Simulation summary

According to PBEsol, with HSE06's band energies, BaCdAsI [P-3m1] (carriers: electrons) has an electron mobility μ<sub>e</sub> along the most favorable axis, from full electron–phonon matrix elements of 360 cm² V⁻¹ s⁻¹, a basal-plane electron mobility (tetragonal, trigonal or hexagonal crystal) of 360 cm² V⁻¹ s⁻¹, a c-axis electron mobility (tetragonal, trigonal or hexagonal) of 0 cm² V⁻¹ s⁻¹, a weighted electron mobility μ(m*<sub>DOS</sub>/m<sub>e</sub>)^(3/2) of 68 cm² V⁻¹ s⁻¹, an electron momentum scattering time of 24 fs and a magnitude of the thermoelectric power α for electron doping of 10¹⁸ cm⁻³ within that model of 350 μV K⁻¹.

At the PBEsol, with HSE06's band energies level, rutile germanium dioxide (carriers: electrons) shows an electron mobility μ<sub>e</sub> along the most favorable axis, from full electron–phonon matrix elements of 500 cm² V⁻¹ s⁻¹, a basal-plane electron mobility (tetragonal, trigonal or hexagonal crystal) of 360 cm² V⁻¹ s⁻¹, a c-axis electron mobility (tetragonal, trigonal or hexagonal) of 500 cm² V⁻¹ s⁻¹, a weighted electron mobility μ(m*<sub>DOS</sub>/m<sub>e</sub>)^(3/2) of 59 cm² V⁻¹ s⁻¹, an electron momentum scattering time of 65 fs and a magnitude of the thermoelectric power α for electron doping of 10¹⁸ cm⁻³ within that model of 280 μV K⁻¹.

According to PBEsol, with HSE06's band energies, Sr<sub>2</sub>OBr<sub>2</sub> [Ibam] (carriers: electrons) has an electron mobility μ<sub>e</sub> along the most favorable axis, from full electron–phonon matrix elements of 48 cm² V⁻¹ s⁻¹, a weighted electron mobility μ(m*<sub>DOS</sub>/m<sub>e</sub>)^(3/2) of 8 cm² V⁻¹ s⁻¹, an electron momentum scattering time of 8 fs, an acoustic phonon contribution to electron resistivity (to the nearest 5%) of 0.0 % and an n-type density-of-states effective mass from HSE06 bands of 0.35 m_0.

According to PBEsol, with HSE06's band energies, Rb<sub>2</sub>ScInO<sub>4</sub> [P2/m] (carriers: electrons) has an electron mobility μ<sub>e</sub> along the most favorable axis, from full electron–phonon matrix elements of 150 cm² V⁻¹ s⁻¹, a weighted electron mobility μ(m*<sub>DOS</sub>/m<sub>e</sub>)^(3/2) of 25 cm² V⁻¹ s⁻¹, an electron momentum scattering time of 25 fs, a magnitude of the thermoelectric power α for electron doping of 10¹⁸ cm⁻³ within that model of 310 μV K⁻¹ and an n-type density-of-states effective mass from HSE06 bands of 0.35 m_0.